{"formula": "AlCmO3", "sg": "No. 167", "xc": "r2SCAN", "unit cell volume (hexagonal axes) [Å³]": 317.1, "number of atoms in the cell": 30, "volume per atom [Å³]": 10.57}
{"formula": "SnReSe4", "sg": "No. 12", "xc": "r2SCAN+rVV10", "unit cell volume (Z = 2) [Å³]": 290.9, "volume per atom [Å³]": 24.24}